{"compound": "CuFeInO4", "space_group": "#8", "method": "r2SCAN+U", "unit cell volume [Å³]": 491.8, "number of formula units Z": 6}